When YSn3S6 [P21/m] is calculated with r²SCAN, the N(E$_F$) including spin-orbit coupling is 0.28 per eV per atom.